Task: estimate the PET-OMat-S+D3(BJ) (machine-learned potential) result for a two-dimensional crystal of SnZrS4 in P2/m, monoclinic (1L nanosheet).
Answer: cleavage energy E_cl 0.36 J m-2

Task: estimate the SevenNet-0+D3(BJ) (machine-learned potential) result for a sheet of monoclinic GaTe in C2/m (1 layer).
Answer: cleavage energy E_cl 0.31 J m-2

Task: estimate the PET-MAD-S 1.6+D3(BJ) (machine-learned potential) result for a two-dimensional crystal of ordered WS0.5Se1.5 in C2/m, monoclinic (2-layer slab).
Answer: cleavage energy E_cl 0.47 J m-2

Q: What does rVV10 give for a two-dimensional crystal of ordered GeS0.5Se0.5 in Pmc21, orthorhombic (2-layer slab)?
A: The cleavage energy E_cl is 0.52 J m-2.

Task: estimate the PBE+D3(BJ) result for a two-dimensional crystal of SnTaSe4 in P2/m, monoclinic (1L nanosheet).
Answer: cleavage energy E_cl 0.44 J m-2

Q: What does r2SCAN+D3(BJ) give for a two-dimensional crystal of ordered Cd0.5Zn0.5ClBr in Cm, monoclinic (2-layer slab)?
A: The cleavage energy E_cl is 0.21 J m-2.

Q: What does revPBE+D3(BJ) give for a two-dimensional crystal of CdCl2 (cadmium chloride) in R-3m, rhombohedral (1L nanosheet)?
A: The cleavage energy E_cl is 0.28 J m-2.

Q: What does PBE+D3(BJ) give for a two-dimensional crystal of MoSeTe in R3m, rhombohedral (2-layer slab)?
A: The cleavage energy E_cl is 0.64 J m-2.

Task: estimate the LDA result for a sheet of MoTe2 in P21/m (1 layer).
Answer: cleavage energy E_cl 0.24 J m-2

Task: estimate the PBE+D3(BJ) result for a sheet of BiSbTe3 in C2/m (1 layer).
Answer: cleavage energy E_cl 0.47 J m-2

Q: What does LDA give for a two-dimensional crystal of GeSb2Se4 in R3m, rhombohedral (1L nanosheet)?
A: The cleavage energy E_cl is 0.35 J m-2.

Q: What does r2SCAN+rVV10 give for a sheet of ZrSiTe in P4/nmm (1 layer)?
A: The cleavage energy E_cl is 0.43 J m-2.